formula  space group  method  result
La2NiCu  Amm2, no. 38  r²SCAN  nearest neighbours (Ni–Cu) 2.65 Å; nearest neighbours (La–Ni) 2.88 Å; nearest neighbours (La–Cu) 2.96 Å
La2SiBC  P2_1/m, no. 11  r²SCAN  nearest neighbours (B–C) 1.52 Å; nearest neighbours (Si–B) 2.23 Å; nearest neighbours (La–C) 2.55 Å
FrNiVF6  Imma, no. 74  r2SCAN+U  nearest neighbours (V–F) 1.91 Å; nearest neighbours (Ni–F) 1.97 Å; nearest neighbours (Fr–F) 3.10 Å
Hf3RhCu2  Cmmm, no. 65  r²SCAN  nearest neighbours (Hf–Cu) 2.78 Å; nearest neighbours (Hf–Rh) 2.80 Å
NaRhUSe3  Cmcm, no. 63  r²SCAN  nearest neighbours (Rh–Se) 2.45 Å; nearest neighbours (U–Se) 2.84 Å; nearest neighbours (Na–Se) 3.03 Å
MgW2O6  Pmn2_1, no. 31  r2SCAN+U  nearest neighbours (W–O) 1.86 Å; nearest neighbours (Mg–O) 2.03 Å
Er2FeC4  Ibam, no. 72  r²SCAN  nearest neighbours (C–C) 1.37 Å; nearest neighbours (Fe–C) 1.90 Å; nearest neighbours (Er–C) 2.36 Å
Sc6AgIn5  P2/m, no. 10  r²SCAN  nearest neighbours (Sc–Ag) 3.01 Å; nearest neighbours (Sc–In) 3.02 Å
Sr2AgGa7  P-4m2, no. 115  r²SCAN  nearest neighbours (Ga–Ga) 2.54 Å; nearest neighbours (Ag–Ga) 2.64 Å; nearest neighbours (Sr–Ga) 3.36 Å
CaPd4Sb2  P4_2/mnm, no. 136  r²SCAN  nearest neighbours (Pd–Sb) 2.66 Å; nearest neighbours (Ca–Sb) 3.20 Å
FeGaF6  R-3  r2SCAN+U  nearest neighbours (Ga–F) 1.89 Å; nearest neighbours (Fe–F) 1.94 Å
La4SbP2Se  P2/m, no. 10  r2SCAN+rVV10  nearest neighbours (La–P) 3.00 Å; nearest neighbours (La–Se) 3.15 Å; nearest neighbours (La–Sb) 3.18 Å
Rh4Pd5Ge4  I4/m  r²SCAN  nearest neighbours (Rh–Ge) 2.44 Å; nearest neighbours (Pd–Ge) 2.56 Å
BaAg3Ga  Fmm2, no. 42  r²SCAN  nearest neighbours (Ag–Ga) 2.62 Å; nearest neighbours (Ba–Ag) 3.45 Å
TaNb2VN  P4/mmm, no. 123  r²SCAN  nearest neighbours (V–N) 1.86 Å; nearest neighbours (Nb–N) 2.22 Å; nearest neighbours (Ta–Nb) 2.90 Å
Pb4GaSb3O13  R3m, no. 160  r²SCAN  nearest neighbours (Sb–O) 1.95 Å; nearest neighbours (Ga–O) 2.00 Å; nearest neighbours (Pb–O) 2.27 Å
C6H13Cl2NO  P-1, no. 2  r2SCAN+rVV10  nearest neighbours (H–N) 1.06 Å; nearest neighbours (C–H) 1.09 Å; nearest neighbours (C–O) 1.42 Å; nearest neighbours (C–Cl) 1.81 Å; nearest neighbours (H–Cl) 1.97 Å
HfCoZn11  C2/m, no. 12  r²SCAN  nearest neighbours (Co–Zn) 2.47 Å; nearest neighbours (Zn–Zn) 2.48 Å; nearest neighbours (Hf–Zn) 2.99 Å
La2SeS  R-3m, no. 166  r2SCAN+rVV10  nearest neighbours (La–S) 2.91 Å; nearest neighbours (La–Se) 3.07 Å
Cs2Cr4O13  P2_1/c, no. 14  r²SCAN  nearest neighbours (Cr–O) 1.57 Å; nearest neighbours (Cs–O) 3.07 Å
Y5GaBi2  Pbam, no. 55  r2SCAN+rVV10  nearest neighbours (Y–Ga) 2.82 Å; nearest neighbours (Y–Bi) 3.18 Å
Ca3AtCl5  Cmmm, no. 65  r2SCAN+rVV10  nearest neighbours (Ca–Cl) 2.69 Å; nearest neighbours (Ca–At) 3.08 Å
TaNi2Pt  I-4m2  r²SCAN  nearest neighbours (Ni–Pt) 2.62 Å; nearest neighbours (Ta–Ni) 2.62 Å
YTi2Sn  Cmcm, no. 63  r²SCAN  nearest neighbours (Ti–Ti) 2.83 Å; nearest neighbours (Ti–Sn) 2.97 Å; nearest neighbours (Y–Sn) 3.08 Å
BaSr3Ir  Pmn2_1, no. 31  r2SCAN+rVV10  nearest neighbours (Ba–Ir) 2.83 Å; nearest neighbours (Sr–Ir) 2.92 Å
Ba2AgAu  Amm2  r²SCAN  nearest neighbours (Ag–Au) 3.02 Å; nearest neighbours (Ba–Ag) 3.42 Å; nearest neighbours (Ba–Au) 3.46 Å
AgCuS2  Pmmm, no. 47  r²SCAN  nearest neighbours (Cu–S) 2.25 Å; nearest neighbours (Ag–S) 2.52 Å
Li2CoBr4  P2/m, no. 10  r2SCAN+U  nearest neighbours (Co–Br) 2.62 Å; nearest neighbours (Li–Br) 2.72 Å
V2Mn2Ga  Pm, no. 6  r²SCAN  nearest neighbours (V–Mn) 2.48 Å; nearest neighbours (Mn–Ga) 2.57 Å
SrBi2O6  P6_3/mcm, no. 193  r²SCAN  nearest neighbours (Bi–O) 2.11 Å; nearest neighbours (Sr–O) 2.58 Å
TiMoAl6  P4/mmm, no. 123  r²SCAN  nearest neighbours (Al–Al) 2.68 Å; nearest neighbours (Mo–Al) 2.68 Å; nearest neighbours (Ti–Al) 2.68 Å
TlAlThS4  P2_1/m, no. 11  r2SCAN+rVV10  nearest neighbours (Al–S) 2.21 Å; nearest neighbours (Th–S) 2.79 Å; nearest neighbours (Tl–S) 3.12 Å